DFT results

Q: What does r2SCAN+rVV10 give for BaTeS3 (space group Pnma)?
A: The cell volume (20 atoms) is 564.4 Å³.

Task: estimate the r2SCAN+rVV10 result for YKTe2 (space group R-3m, No. 166).
Answer: cell volume (hexagonal axes) 419.5 Å³ and number of atoms in the cell 12

Q: What does DFT (PBE) give for delafossite InCuO2?
A: The cell volume (hexagonal axes) is 170.7 Å³ and the number of atoms in the cell is 12.

Q: What does r2SCAN+rVV10 give for In2CdTe3Se (space group P1, No. 1)?
A: The cell volume (Z = 1) is 235.5 Å³.

Task: estimate the rSCAN result for V4NiGaC2 (space group P-6m2).
Answer: cell volume (Z = 1) 90.00 Å³

Task: estimate the r2SCAN+D3(BJ) result for MgGeO3 (space group P2_1/m, No. 11).
Answer: cell volume 118.4 Å³ and number of formula units Z 2

Q: What does SevenNet-0 (machine-learned potential) give for PdAu (space group P2/m)?
A: The cell volume (Z = 3) is 100.8 Å³.

Q: What does DFT (PBEsol) give for RuCeBa2O6 (space group Fm-3m, No. 225)?
A: The cell volume (Z = 4) is 585.5 Å³.